Computed values

triclinic Cs9Mo6Re5O40 (space group P1) by DFT (r2SCAN) -> volume of the conventional unit cell 1249 Å³, number of formula units Z 1, volume per atom 20.81 Å³
trigonal Ge2V3C3Sn2 (space group P3m1) by DFT (PBE) -> unit cell volume 169.9 Å³, number of atoms in the cell 10, volume per atom 16.99 Å³
monoclinic TaNiOs2 (space group C2/m) by DFT (r2SCAN) -> cell volume V (Z = 6) 335.8 Å³
monoclinic InVO4 (space group C2/m) by hybrid DFT (HSE06) -> unit cell volume (48 atoms) 661.0 Å³
orthorhombic TaTiZn4 (space group Pmmm) by DFT (r2SCAN) -> unit-cell volume 89.71 Å³, number of atoms in the cell 6, volume per atom 14.95 Å³
tetragonal SrCu2O2 (space group I41/amd) by SevenNet-l3i5 (machine-learned potential) -> unit cell volume (20 atoms) 300.9 Å³
orthorhombic germanium (Ge) (space group Cmcm) by Tersoff (force field) -> volume of the unit cell (24 atoms) 600.9 Å³
CuAu3 (space group Pm-3m) by WC -> volume of the unit cell 63.46 Å³, number of formula units Z 1, volume per atom 15.87 Å³
tetragonal Th2Pd (space group I4/mcm) by DFT (r2SCAN) -> cell volume V 319.6 Å³, number of atoms in the cell 12
trigonal CrHfAs2 (space group P-3m1) by SevenNet-0 (machine-learned potential) -> unit cell volume 74.35 Å³, number of formula units Z 1, volume per atom 18.59 Å³
VCoGe (space group F-43m) by DFT (LDA) -> cell volume 157.8 Å³, number of atoms in the cell 12
tetragonal GaAl2N3 (space group I4/mmm) by DFT (r2SCAN) -> cell volume V 103.6 Å³, number of atoms in the cell 12
tetragonal La2Ni2In (space group P4/mbm) by DFT (PBEsol) -> unit cell volume (Z = 2) 215.5 Å³
tetragonal RaBaCoF6 (space group I4mm) by DFT (r2SCAN) -> volume of the conventional unit cell 279.0 Å³, number of atoms in the cell 18
trigonal Hf3ZrBi2P2 (space group P3m1) by OFR2 -> volume of the conventional unit cell 168.0 Å³, number of formula units Z 1
tetragonal ordered Re3Si0.5Ge0.5C (space group P4/mmm) by DFT (PBE) -> volume of the unit cell 133.8 Å³, number of atoms in the cell 10